## CaHfSb2 (R3m)
MACE-MPA-0 (machine-learned potential) results
conventional cell volume (hexagonal axes, Z = 3): 341.6 Å³

## TiSTe (P-6m2)
rVV10 results
unit cell volume: 140.6 Å³
number of atoms in the cell: 6

## PbTl₂O₂ (Cm)
rev-vdW-DF2 results
cell volume (Z = 2): 214.8 Å³

## cristobalite-type BAsO₄
rSCAN results
unit cell volume: 137.3 Å³
number of formula units Z: 2
volume per atom: 11.44 Å³

## Ca₄N₂HBr (R3̄m)
PBEsol results
unit cell volume (hexagonal axes): 425.3 Å³
number of formula units Z: 3

## Ga₃AlAg₄Zr₄ (Imm2)
HSE06 results
cell volume V: 442.1 Å³
number of formula units Z: 2

## ZnAuSr₂ (R3m)
HSE06 results
volume of the conventional unit cell (hexagonal axes, Z = 3): 427.7 Å³

## Ca₄S₃Se (P4/mmm)
SCAN+rVV10 results
unit cell volume: 190.0 Å³
number of formula units Z: 1

## ZnBeO₂ (P3m1)
MACE-MPA-0 (machine-learned potential) results
cell volume V (4 atoms): 38.48 Å³
volume per atom: 9.620 Å³

## MnCu2Ga (Fm-3m)
PBEsol results
volume of the conventional unit cell (16 atoms): 199.5 Å³

## FeMnF₆ (C2/c)
r²SCAN+U results
unit cell volume: 809.0 Å³
number of atoms in the cell: 64

## BaSrTi2O6 (Fm-3m)
HSE06 results
cell volume V (40 atoms): 488.4 Å³
volume per atom: 12.21 Å³

## NaLiV2O6 (C2/c)
r²SCAN+rVV10 results
conventional cell volume: 487.6 Å³
number of formula units Z: 4

## Ca2HfSnO6 (C2/m)
SevenNet-0+D3(BJ) (machine-learned potential) results
volume of the unit cell (Z = 2): 255.4 Å³
volume per atom: 12.77 Å³

## AlNaGe₃O₈ (P1)
r²SCAN results
unit cell volume: 133.0 Å³
number of formula units Z: 1

## V₅Nb (P3̄m1)
PBEsol results
unit cell volume (6 atoms): 82.45 Å³
volume per atom: 13.74 Å³